First-principles data

compound  space group  theory  phonon-limited resistivity at 300 K along the best direction [μΩ cm]  ratio of the highest to the lowest resistivity by direction  phonon-limited resistivity at 77 K by Ziman's formula [μΩ cm]  rise of the phonon-limited resistivity with temperature at 300 K [% per K]  Drude lifetime of the electrons at 300 K [fs]  plasma energy in PBEsol [eV]
palladium diarsenide  Pnnm  DFT-PBEsol  18.16  1.19  2.97  0.365  19.7  3.58